Q: What does r2SCAN+rVV10 give for BaGaBi2 [C2/c]?
A: The average atomic basin volume of barium from Bader analysis is 29.3 Å^3, the average atomic basin volume of gallium from Bader analysis is 22.2 Å^3 and the average atomic basin volume of bismuth from Bader analysis is 39.3 Å^3.

Task: estimate the r2SCAN result for Li3Ni4Ge4 [I-43m].
Answer: lithium electric field gradient (Vzz) -0.17 ×10²¹ V/m², EFG asymmetry parameter η at the Li site 0.00, magnitude of the Li quadrupole coupling constant 0.169 MHz, highest-frequency Li NQR line 0.084 MHz, nickel electric field gradient (Vzz) -3.20 ×10²¹ V/m² and EFG asymmetry parameter η at the Ni site 0.00

Task: estimate the r2SCAN result for Sc2VO4(AsO4) [I-4m2] (for T = 600 K).
Answer: frequency ω at which the normalized cumulative κL reaches 50% 105 cm⁻¹ and frequency ω at which the normalized cumulative κL reaches 90% 330 cm⁻¹

Task: estimate the r2SCAN+rVV10 with HSE06 band edges result for Pnma LaYO3(110) on C2/m MnPS3(001).
Answer: ΔEv (LaYO3 relative to MnPS3) 1.04 eV and ΔEc (LaYO3 relative to MnPS3) 4.41 eV

Q: What does r2SCAN+rVV10 shifted to the HSE06 gap give for PbGaBrCl2 [P2_1/m]?
A: The refractive index along the b axis at 589 nm is 2.13, the refractive index n at 39° from [100] (λ = 589 nm) is 2.14 and the index of refraction at 589 nm for light polarized 25° from the c-axis is 2.17.

Task: estimate the r2SCAN result for Ag5AuF8 [I-4].
Answer: K/μ 5.00, longitudinal wave velocity 2.86 km s⁻¹, transverse elastic wave velocity vt 1.14 km s⁻¹, average elastic wave velocity vm 1.29 km s⁻¹, Debye temperature θD 159 K and minimum lattice thermal conductivity κ_min 0.49 W/m·K

Task: estimate the PBEsol result for MoRu2(110) surface [C2/m] (film thickness 7.8 Å).
Answer: D(E) averaged from about 0.2 eV below to about 0.2 eV above EF 1.030 states/eV per atom

Task: estimate the r2SCAN result for La2Au2Ga [P4/mbm].
Answer: interband part of Im ε(ω) at a photon energy of 0.5 eV 65, interband part of Im ε(ω) at a photon energy of 0.75 eV 46, interband part of Im ε(ω) at a photon energy of 1 eV 41, interband part of Im ε(ω) at a photon energy of 1.25 eV 32, interband part of Im ε(ω) at a photon energy of 1.5 eV 23 and interband part of Im ε(ω) at a photon energy of 2 eV 16